Computed values

We ran r2SCAN meta-GGA on TiZn16 (space group Cmcm) and found that its unit cell volume is 982.6 Å³ and its number of formula units Z is 4. When AuSb4P5 (space group P1) is calculated with r²SCAN+rVV10, the unit cell volume is 1939 Å³ and the number of atoms in the cell is 80.